DFT results

DFT (r2SCAN) predicts that scheelite-type calcium selenate has a B0 of 88 GPa.
r2SCAN+rVV10 predicts that YScIn₂Te₄ [P2/m, #10] has a B0 of 34 GPa.
r2SCAN+rVV10 predicts that HgCd4Se5 [R3m] has a B0 of 54 GPa.
DFT (r2SCAN) predicts that La₆Ag₂Zn [P3̄m1, #164] has a B0 of 40 GPa.
DFT (r2SCAN) predicts that ScZr₃C₄ [R3̄m, #166] has a B0 of 208 GPa.
DFT (r2SCAN) gives KBa2ReN4 [P21] a B0 of 52 GPa.
PET-OMat-S+D3(BJ) (machine-learned potential) gives SiSTe [P21/c] a B0 of 15 GPa.
r2SCAN+rVV10 predicts that α-zirconium chloronitride has a B0 of 45 GPa.
DFT (r2SCAN) predicts that LiV₂Mn₆Ru₁₆Al₆Si [Fm3̄m, #225] has a B0 of 229 GPa.
DFT (r2SCAN) predicts that NbAgAu2 [P4/mmm] has a B0 of 149 GPa.
DFT (r2SCAN) predicts that Hf₅PbSnB₈ [P3m1, #156] has a B0 of 139 GPa.
MACE-MPA-0 (machine-learned potential) gives VGa2 [Fddd] a B0 of 71 GPa.
r2SCAN+rVV10 gives SrSe2 [C2/c] a B0 of 40 GPa.
DFT (PBEsol) gives MoCuNi2 [I-4m2] a B0 of 238 GPa.
MACE-MPA-0 (machine-learned potential) predicts that CoPd₂Ni₄ [R3m, #160] has a B0 of 195 GPa.
DFT (PBEsol) predicts that Ba2HfZrP4 [P2/m] has a B0 of 77 GPa.
DFT (r2SCAN) gives Ca₅Pd₂Ge [I4/mcm, #140] a B0 of 41 GPa.
DFT (r2SCAN) gives Sr₂Ir₄GaGe₃ [P4̄m2, #115] a B0 of 136 GPa.
DFT (r2SCAN) gives La₃Ir₂Cu₄ [C2/m, #12] a B0 of 89 GPa.
PET-OMat-S (machine-learned potential) predicts that CoPtNi₆ [P6̄m2, #187] has a B0 of 203 GPa.
SevenNet-0 (machine-learned potential) predicts that Ti₃RhZn₂ [P4mm, #99] has a B0 of 120 GPa.
DFT (r2SCAN) gives tungsten aluminium boride MAB phase a B0 of 245 GPa.
DFT (r2SCAN) predicts that LaYRh₂B₂N₂ [P4mm, #99] has a B0 of 187 GPa.
DFT (r2SCAN) predicts that Zr₆Au₁₆Al₇ [Fm3̄m, #225] has a B0 of 143 GPa.
DFT (r2SCAN) predicts that InNb₆S₈ [P3̄, #147] has a B0 of 99 GPa.
DFT (r2SCAN) gives SrNi₂Sn [R3̄m, #166] a B0 of 69 GPa.
r2SCAN+rVV10 predicts that α-UO3 [P-3m1] has a B0 of 192 GPa.
DFT (r2SCAN) predicts that Ag₃MgF₇ [C2/m, #12] has a B0 of 62 GPa.
r2SCAN+rVV10 predicts that ThSe₂Br₂ [C2/m, #12] has a B0 of 18 GPa.
DFT (PBEsol) predicts that NaAlSnTe₃Se [P1, #1] has a B0 of 15 GPa.
DFT (r2SCAN) gives BiCuOTe (bismuth copper oxytelluride) [P4/nmm, #129] a B0 of 75 GPa.
DFT (r2SCAN) gives Ti₈IrTaO₂₀ [I4̄, #82] a B0 of 181 GPa.